Computed values

formula, space group, theory, result
Rh2HfSn, Fm-3m, DFT (PBE), cell volume 275.2 Å³; number of atoms in the cell 16
SnSiC2, P63mc, DFT (PBE), cell volume 106.8 Å³; number of formula units Z 2
TlAlCl2F4, C2/m, DFT (PBEsol), cell volume 259.9 Å³; number of atoms in the cell 16; volume per atom 16.24 Å³
MnGa, P213, DFT (PBEsol), cell volume 103.8 Å³; number of formula units Z 4
Ca2Zn15Ge2, R-3m, DFT (r2SCAN), "cell volume (hexagonal axes, Z = 3) 921.7 Å³; volume per atom 16.17 Å³"
HfC, P-6m2, DFT (PBEsol), cell volume 25.57 Å³; number of atoms in the cell 2; volume per atom 12.79 Å³
AgCd2AlTe4, Pmm2, DFT (PBEsol), cell volume 257.7 Å³; number of atoms in the cell 8; volume per atom 32.22 Å³
InGaS3, R3m, HSE06+D3, "cell volume (hexagonal axes, Z = 3) 310.3 Å³"
Pd3Ge2, P-6m2, PET-OMat-S (machine-learned potential), cell volume (5 atoms) 84.73 Å³
Sc3RuRh2Ga3, P-62m, DFT (r2SCAN), cell volume 148.0 Å³; number of atoms in the cell 9
TiSiC2, P63mc, DFT (PBEsol), cell volume 92.96 Å³; number of atoms in the cell 8
NbMn4P2, P42/mnm, DFT (r2SCAN), cell volume 173.9 Å³; number of formula units Z 2; volume per atom 12.42 Å³